La2AlSn2 (Immm) by DFT (r2SCAN) → total spin moment M_spin with spin–orbit coupling (SOC) 0.59 μB per formula unit
Sc8RuSn2 (Immm) by DFT (r2SCAN) → total spin moment M_spin with spin–orbit coupling (SOC) 4.72 μB per formula unit